film of Pt2Te3(0001) on TiTc(110)
functional: r2SCAN+rVV10
work of separation: 2.02 J/m²
shortest distance across: 2.58 Å
contact potential: -0.01 eV

film of Ru(10-10) on HoS(100)
functional: r2SCAN+rVV10
work of separation: 2.63 J/m²
shortest distance across: 2.54 Å
contact potential: 2.39 eV

4H SiC(10-10) on Cmcm CaSO4(001)
functional: r2SCAN+rVV10
work of separation: 0.90 J/m²
shortest distance across: 1.83 Å
interface dipole: 1.26 eV

film of TiAl(110) on BeSe(110)
functional: r2SCAN+rVV10
remark: this method failed a lab check: work of separation
work of separation: 0.904 J/m²

film of ZnIn2Se4(100) on Sr3As4(110)
functional: r2SCAN+rVV10
work of separation: 0.88 J/m²
shortest distance across: 2.42 Å
interface dipole: 1.75 eV

film of InSb(110) on CdF2(110)
functional: r2SCAN+rVV10
work of separation: 0.720 J/m²
shortest distance across: 2.12 Å
interface dipole: 0.615 eV

RuAl(110) on BeO(11−20) (wurtzite structure)
functional: r2SCAN+rVV10
remark: this method failed a lab check: a work of adhesion's change between two substrates
work of separation: 0.98 J/m²
work of adhesion (at most twice the metal's surface energy): 0.98 J/m²
contact angle: 130 degrees

film of Rb2PtCl6(100) on rhombohedral Al2O3(01-12)
functional: r2SCAN+rVV10
work of separation: 0.292 J/m²
shortest distance across: 2.72 Å
interface dipole: -0.965 eV

film of CaZn2As2(0001) on YPO4(100)
functional: r2SCAN+rVV10
work of separation: 0.63 J/m²
shortest distance across: 2.11 Å
interface dipole: 0.21 eV

film of LaCuO2(01-12) on AlInAs2(001) [zincblende (100)]
functional: r2SCAN+rVV10
work of separation: 0.87 J/m²
shortest distance across: 2.21 Å
interface dipole: -1.29 eV

film of Pd4S(110) on Ca3V2O8(100)
functional: r2SCAN+rVV10
remark: this method failed a lab check: work of separation
work of separation: 1.23 J/m²

film of Pd3Sn(110) on CrN(100)
functional: r2SCAN+rVV10
remark: this method failed a lab check: work of separation
work of separation: 2.29 J/m²

film of CdCl2(0001) on PtS(101)
functional: r2SCAN+rVV10
work of separation: 0.351 J/m²
shortest distance across: 2.40 Å
interface dipole: -0.0672 eV

P-3m1 BaMg2P2(0001) on F-43m GaSb(111)A
functional: r2SCAN+rVV10
work of separation: 1.09 J/m²
shortest distance across: 2.46 Å
interface dipole: -1.14 eV

film of RuO2(110) on AgCl(100)
functional: r2SCAN+rVV10
remark: this method failed a lab check: work of separation
work of separation: 0.891 J/m²

film of Nb2C(100) on Ni2Si(001)
functional: r2SCAN+rVV10
work of separation: 4.56 J/m²
shortest distance across: 1.97 Å
contact potential: -1.26 eV

Au(111) in contact with ZrO2(111) (baddeleyite structure)
functional: r2SCAN+rVV10
remark: this method failed a lab check: a work of adhesion's change between two substrates
work of separation: 0.66 J/m²
work of adhesion (at most twice the metal's surface energy): 0.66 J/m²
contact angle: 117 degrees

film of Pd20Te7(11-20) on NdPt2(100)
functional: r2SCAN+rVV10
work of separation: 3.16 J/m²
shortest distance across: 2.59 Å
contact potential: 2.42 eV

film of CaNb2O4(010) on SnWO4(010)
functional: r2SCAN+rVV10
work of separation: 2.07 J/m²
shortest distance across: 2.21 Å
interface dipole: -1.80 eV

Fd-3m SrPd2(110) on Fd-3m MgAl2O4(110)
functional: r2SCAN+rVV10
remark: this method failed a lab check: work of separation
work of separation: 1.71 J/m²

F-43m CuI(110) on I-42d CuAlTe2(110)
functional: r2SCAN+rVV10
work of separation: 0.72 J/m²
shortest distance across: 2.49 Å
interface dipole: -0.27 eV

film of WS2(0001) on CdCN2(11-20)
functional: r2SCAN+rVV10
work of separation: 0.36 J/m²
shortest distance across: 2.94 Å
interface dipole: -0.36 eV

Pt(001) in contact with La2SiO5(100) (X1 oxyorthosilicate structure)
functional: r2SCAN+rVV10
remark: this method failed a lab check: a work of adhesion's change between two substrates
work of separation: 1.23 J/m²
work of adhesion (at most twice the metal's surface energy): 1.23 J/m²
contact angle: 120 degrees

bilayer YI3
functional: r2SCAN+rVV10
work of separation: 0.173 J/m²
shear stiffness: 8.9 GPa/nm
gap between the layers' outermost nuclei: 3.448 Å

film of K2O(111) on Li2Te(111)
functional: r2SCAN+rVV10
work of separation: 1.13 J/m²
shortest distance across: 1.86 Å
interface dipole: -2.53 eV

film of SnO2(100) on Si2N2O(110)
functional: r2SCAN+rVV10
work of separation: 2.02 J/m²
shortest distance across: 1.66 Å
interface dipole: 0.50 eV

film of Cu3Au(100) on ZrSi(010)
functional: r2SCAN+rVV10
work of separation: 4.32 J/m²
shortest distance across: 2.41 Å
contact potential: -0.000266 eV

film of RbTbS2(10-14) on ZnAs2(010)
functional: r2SCAN+rVV10
work of separation: 0.33 J/m²
shortest distance across: 3.08 Å
interface dipole: -0.16 eV

Fm-3m Au(100) on Cmcm KCuO2(010)
functional: r2SCAN+rVV10
remark: this method failed a lab check: work of separation
work of separation: 0.313 J/m²

film of LiPb(11-20) on SrIn2P2(0001)
functional: r2SCAN+rVV10
remark: this method failed a lab check: work of separation
work of separation: 1.44 J/m²

Au(001) in contact with LaScO3(100) (orthorhombic perovskite structure)
functional: r2SCAN+rVV10
remark: this method failed a lab check: a work of adhesion's change between two substrates
work of separation: 0.96 J/m²
work of adhesion (at most twice the metal's surface energy): 0.96 J/m²
contact angle: 108 degrees

film of LaPb3(110) on YNiSb(110)
functional: r2SCAN+rVV10
remark: this method failed a lab check: work of separation
work of separation: 1.42 J/m²